DFT results

According to r2SCAN, a randomly mixed alloy of Sc1.75Gd0.25O3 (Ia-3) has an average first-neighbour Sc–O interatomic distance of 2.13 Å and an average first-neighbour Gd–O interatomic distance of 2.27 Å.

According to r2SCAN+rVV10 shifted to the HSE06 gap, trigonal Cs3MgSn2Cl9 (P-3m1) has a refractive index perpendicular to the c axis at 589 nm of 2.03 and a n (E ∥ c, λ = 589 nm) of 2.04.

According to r2SCAN+rVV10 with HSE06 band edges, a selenium monovacancy (V_Se) in orthorhombic ordered Mg0.75Hg0.25Se (Pmn21) (Wyck. 2a, frac. coords. 0 0.18 0.37) (remark: further charges may be stable) has an ε(2+/0) − Ev of 1.22 eV and an Ec − ε(2+/0) of 1.35 eV.

At the HSE06 level, CuSb2F8 (C2/m) shows a maximum absolute local magnetic moment on Cu (atomic-sphere integration) of 0.81 Bohr magnetons.

At the r2SCAN level, tetragonal SrCu2(BO3)2 (I4/mcm) shows a bulk modulus of 59 GPa.

According to mBEEF, CaSnO2 (Pmmn) has a calculated lowest direct band-gap energy E_dir of 0.822 eV.

According to r2SCAN+rVV10 with HSE06 band edges, Mg on Al's site in Cu2InAlTe4 (I-42m) has an ε(0/-) − Ev of 0.05 eV and an Ec − ε(0/-) of 1.15 eV.

According to r2SCAN+U, triclinic AgNi(SO4)2 (P-1) (300 K) has a median group velocity of heat-carrying phonons along the direction of highest thermal conductivity of 1.6 km/s and a median relaxation time of heat-carrying phonons along the highest-κ direction of 2.0 ps.

According to r2SCAN, hexagonal ScAgAl (P63/mmc) has a small-sphere absorption in water over the 400–700 nm range of 24 μm²/μm³ and a small-sphere absorption in water over the 700–1350 nm range of 5.5 μm²/μm³.

At the r2SCAN level, LaIrSbO (P4/nmm) shows a Fermi-level DOS including spin-orbit effects of 0.32 per eV per atom.

According to r2SCAN, hexagonal PbNbS2 (P63/mmc) has a number of electrons in occupied 6s states per Pb atom of 1.8, a lead 6s band centre (filled states only, Fermi level at zero) of -8.19 eV, a number of electrons in occupied 6p states per Pb atom of 2.0, a number of electrons in occupied 4d states per Nb atom of 4.1, a number of electrons in occupied 3p states per S atom of 4.5 and a sulfur 3p band centre (filled states only, Fermi level at zero) of -3.69 eV.

According to HSE06, the (0001) face of rhombohedral As2Te2S (R-3m) (terminated by Te over As, from the bulk band edges) has a surface ionization potential of 5.01 eV.